r2SCAN+rVV10 gives the 119Sn Mössbauer spectrum of Ca₂SnTe₄ in Pnma, orthorhombic a Sn isomer shift relative to CaSnO₃ or SnO₂ of 1.77 mm/s, a ΔE_Q(Sn) of 0.11 mm/s, a main component V_zz of the EFG tensor at Sn of -1.36 ×10²¹ V/m² and an EFG asymmetry parameter η at the Sn site of 0.19.